DFT results

With r2SCAN, we obtain for ordered Cd0.75Zn0.25O (#31) a spontaneous polarisation of 67.6 μC cm⁻², an upper limit of the energy barrier to polarisation reversal of 22.5 meV atom⁻¹, a polar double-well depth (upper bound) of 17.1 meV atom⁻¹, an intrinsic coercive field Ec (upper bound) of 12.0 MV/cm and a total-energy difference E(nonpolar reference) − E(polar) of 17.1 meV atom⁻¹.
Calculations on YTi(PO4)2 (#5) with r2SCAN+U yield a spontaneous polarisation of 14.8 μC cm⁻² and an upper limit of the energy barrier to polarisation reversal of 2.5 meV atom⁻¹.
With r2SCAN+U, we obtain for Bi2NiMnO6 (C2/c) a spontaneous polarisation of 0.0 μC cm⁻².
With r2SCAN, we obtain for LiB6C (#38) a spontaneous polarisation of 8.3 μC cm⁻², an upper limit of the energy barrier to polarisation reversal of 13.2 meV atom⁻¹, a polar double-well depth (upper bound) of 13.2 meV atom⁻¹, an intrinsic coercive field Ec (upper bound) of 53.5 MV/cm and a total-energy difference E(nonpolar reference) − E(polar) of 13.2 meV atom⁻¹.